DFT results

According to PET-OMat-S (machine-learned potential), Y3Au2Ga (space group P4/mmm) has a cell volume V (Z = 1) of 139.4 Å³.

According to r²SCAN, Ba₂Sr₃O₉ (space group P1, no. 1) has a volume of the unit cell of 442.7 Å³ and a number of formula units Z of 2.

At the r²SCAN level, Pd₂Zr (space group I4/mmm, no. 139) shows a cell volume of 103.0 Å³ and a number of atoms in the cell of 6.

At the r2SCAN+U level, V₂TiO₇ (space group P1, no. 1) shows a unit cell volume (30 atoms) of 358.5 Å³.

At the MACE-MPA-0 (machine-learned potential) level, AgAu₅ (space group C2/m, no. 12) shows a volume of the conventional unit cell (12 atoms) of 216.5 Å³.

At the r²SCAN level, Al₅NiCo₂Fe₂ (space group R3m, no. 160) shows a cell volume (hexagonal axes, 30 atoms) of 382.5 Å³.

At the MS-PBEl level, TaCsH₆ (space group R-3, no. 148) shows a unit cell volume (hexagonal axes, 24 atoms) of 716.4 Å³.

At the SevenNet-l3i5 (machine-learned potential) level, Pd₂LuSi (space group Pnma, no. 62) shows a cell volume of 275.8 Å³, a number of formula units Z of 4 and a volume per atom of 17.24 Å³.